First-principles data

compound  symmetry  case  functional  remark  barrier to splitting adsorbed H2 in r2SCAN [eV]  transition-state energy for splitting H2 in r2SCAN [eV]  energy of H2's fragments side by side in r2SCAN [eV]
BPdPt  P2₁2₁2₁  (110)-oriented surface  r²SCAN  on (110), nearest to Pt  0.01  -0.59  -0.75